{"formula": "Al₃MoTi₄", "sg": "No. 139", "xc": "PBEsol+DMFT", "electronic specific-heat coefficient γ [mJ/(mol K²)]": 17.720}
{"formula": "GaMgSc₂", "sg": "No. 123", "xc": "r2SCAN", "energy above the convex hull [meV/atom]": 52, "cohesive energy [eV per atom]": 3.51, "total DOS at the Fermi energy [per eV per atom]": 0.63, "Sommerfeld constant without mass enhancement [mJ/(mol K²)]": 5.92, "calculated density [g/cm³]": 3.74}
{"formula": "Sn₃Rb₂O₇", "sg": "No. 62", "case": "element: Rb", "xc": "r2SCAN, harmonic, at constant volume", "r2SCAN harmonic phonon heat capacity at 298 K [J/(mol K)]": 239}
{"formula": "amorphous 67SiO₂·33BaO", "xc": "r2SCAN+rVV10", "remark": "a learned potential made the glass", "vibrational entropy (300 K) [k_B per atom]": 2.29, "zero-point energy [meV/atom]": 87.9}